Calculated properties

Calculations on a Hg atom occupying an In lattice site (Hg_In) in MgLaZnIn [F4̄3m] (25% Hg) with HSE06 yield a calculated gap between filled and empty levels of 0.000 eV.

With DD-RSH-CAM, we obtain for Sr2CuF6 [Cmce] a calculated gap between filled and empty levels of 11.54 eV and a largest spin moment on one atom of 0.919 μB.